Simulation summary

* KLiTe (P-6m2, No. 187): DFT-PBEsol unit cell volume 92.36 Å³, number of atoms in the cell 3
* Co4Cu5 (I4/mmm): DFT-PBEsol unit cell volume (18 atoms) 196.3 Å³
* KCu3Ni3Sc(P2O7)4 (P1, No. 1): r²SCAN+U unit cell volume 484.4 Å³, number of atoms in the cell 44
* InAlN2 (Cm, No. 8): PET-OMat-S (machine-learned potential) unit cell volume 210.3 Å³, number of formula units Z 4
* ZrPbO4 (I41md, No. 109): DFT-PBEsol unit cell volume (Z = 4) 322.3 Å³
* La2CuP2O (C2/m, No. 12): MACE-MPA-0 (machine-learned potential) unit cell volume 480.7 Å³, number of atoms in the cell 24
* ZnSb2 (P-3m1): TM unit cell volume 70.38 Å³, number of atoms in the cell 3
* NaCl-type strontium sulfide: CHGNet 0.3.0 (machine-learned potential) unit cell volume 223.4 Å³, number of atoms in the cell 8
* La3Pt2AuIn3 (P-62m): PET-OMat-S (machine-learned potential) unit cell volume (Z = 1) 224.1 Å³
* C14 Be2V (P63/mmc): optPBE-vdW unit cell volume (Z = 4) 117.2 Å³, volume per atom 9.769 Å³
* Cd2Hg2SeS2Te (Pm, No. 6): DFT (r2SCAN) unit cell volume 230.4 Å³, number of atoms in the cell 8
* TaNbO4 (C2/m, No. 12): DFT (r2SCAN) unit cell volume 325.2 Å³, number of formula units Z 4, volume per atom 13.55 Å³